DFT results

Within HSE, HgCaGe (space group P6₃mc) is found to have a calculated band gap of 0.00 eV.

La3Pt2Zn9 (space group Immm) was studied in r²SCAN, where its interband ε2 (0.5 eV) equals 90, its interband ε2 (0.75 eV) equals 71, its interband ε2 (1 eV) equals 50, its interband ε2 (1.25 eV) equals 35, its interband ε2 (1.5 eV) equals 24 and its interband ε2 (2 eV) equals 18.

InNi₂Ca (space group Pmma) was studied in r²SCAN, where its volume equals 17.9 Å³/atom.

Within r²SCAN, Ru₂Ge (space group Pnma) is found to have an elastic constant (C44) of 118 GPa, an elastic constant (C55) of 74.8 GPa and an elastic constant (C66) of 111 GPa.